Ti4CoCu3 (I4mm) was studied in EAM (force field), where its unit cell volume equals 234.7 Å³ and its number of formula units Z equals 2.
Within r2SCAN, triclinic Bi2O9Se2 (P-1, no. 2) is found to have a unit cell volume of 1161 Å³, a number of atoms in the cell of 78 and a volume per atom of 14.88 Å³.
Within PBEsol, orthorhombic Ta3VB4 (Pmm2, no. 25) is found to have a unit cell volume of 84.90 Å³ and a number of atoms in the cell of 8.
Within PBE, rhombohedral LuScSbBi (R3m, no. 160) is found to have a cell volume V (hexagonal axes, Z = 3) of 333.9 Å³.